crystal & space group & system & method & remark & result \\
\hline
hexagonal Co$_3$Ru & P$\bar{6}$m2 & - & r2SCAN & - & per-atom electron population of the occupied Co(3d) states 7.7; DOS-weighted average of E − E$_F$ over occupied Co 3d states -2.65 eV; per-atom electron population of the occupied Ru(4d) states 7.3; DOS-weighted average of E − E$_F$ over occupied Ru 4d states -3.39 eV \\
Ba3V(BO3)3 & R-3 & - & HSE06 & - & calculated E$_{gap}$ 3.1 eV \\
monoclinic ClHSTl$_2$ & P2$_1$/m & - & r2SCAN+rVV10 & - & electron effective mass along [010] 0.31 mₑ; m$_e$* (22° from [101]) 0.32 mₑ; m$_e$* (5° from [10$\bar{1}$]) 0.40 mₑ \\
orthorhombic Ge$_3$La$_2$Mn & Fmmm & - & r2SCAN & - & DOS at E$_F$ 0.44 per eV per atom \\
monoclinic Co$_3$Ir$_3$Nb$_2$ & Pm & - & r2SCAN & - & d ln μ/d ln V of the magnetic moment μ 2.61; bulk modulus of elasticity 245 GPa \\
hexagonal CuGeS$_7$Y$_3$ & P6$_3$ & nitrogen atom occupying a sulfur lattice site, site 2b at 1/3 2/3 0.79 & r2SCAN with HSE06 band edges & further charges may be stable & luminescence band width at 300 K for capture of an electron by the defect with charge 0 0.34 eV \\
trigonal ordered TiS$_{1.25}$Te$_{0.75}$ & P3m1 & -1.2% uniaxial strain along [11-20] & r2SCAN+D3(BJ) & - & volume 22 Å^3/atom \\
t-HfO$_2$ & - & niobium atom occupying a hafnium lattice site & r2SCAN with HSE06 band edges & - & E$_{ZPL}$ (hole capture, initial charge 0) 3.94 eV; lattice reorganization energy λ (h⁺ capture, initial q = 0) 1.08 eV; mean phonon energy of the q → q + 1 hole-capture transition with q = 0 68 meV; lower bound on the Huang–Rhys factor S for hole capture in charge state 0 15.9; luminescence band maximum for radiative capture of a hole by the defect with charge 0 2.86 eV \\